{"compound": "hexagonal VCo4Pt", "space_group": "P6/mmm", "method": "r²SCAN + spin-orbit coupling", "orbital moments (spins along a, Co) [μB]": 0.067, "orbital moments (spins along a, Pt) [μB]": 0.025}
{"compound": "Zr0.875Sn0.125O2", "space_group": "P2_1/c", "system": "chemically disordered alloy", "method": "r2SCAN", "mixing energy [meV/atom]": 19.2, "interaction parameter [eV per shared site]": 0.527, "density [g/cm³]": 5.93, "volume above Vegard's law [%]": 0.0}
{"compound": "orthorhombic Nd2Co2SiC", "space_group": "Immm", "method": "r2SCAN", "field gradient Vzz (Co) [×10²¹ V/m²]": -5.41, "field gradient's asymmetry (Co)": 0.57, "quadrupole coupling size (Co) [MHz]": 54.9, "highest NQR line (Co) [MHz]": 11.4, "field gradient Vzz (Si) [×10²¹ V/m²]": -4.70, "field gradient's asymmetry (Si)": 0.79}
{"compound": "RbAcMgSe3", "space_group": "P21/m", "method": "r²SCAN+rVV10", "quadrupole coupling size (Mg) [MHz]": 4.76, "highest NQR line (Mg) [MHz]": 1.28, "field gradient Vzz (Ac) [×10²¹ V/m²]": 18.4, "field gradient's asymmetry (Ac)": 0.18}
{"compound": "SnCdSeTe", "space_group": "Pmn21", "method": "rVV10", "volume [Å³ per atom]": 28.9}
{"compound": "monoclinic Al2S2Se", "space_group": "C2/m", "method": "HSE06+D3(BJ)", "bulk modulus [GPa]": 43}
{"compound": "monoclinic CoGe2S4", "space_group": "C2", "method": "HSE06", "computed least direct gap [eV]": 1.73}
{"compound": "triclinic MnAlO3", "space_group": "P-1", "method": "r²SCAN+U", "elastic constant (C44) [GPa]": 101, "elastic constant (C55) [GPa]": 126, "elastic constant (C66) [GPa]": 121, "elastic constant (C14) [GPa]": -0.3, "elastic constant (C15) [GPa]": -35.3, "elastic constant (C16) [GPa]": 31.5}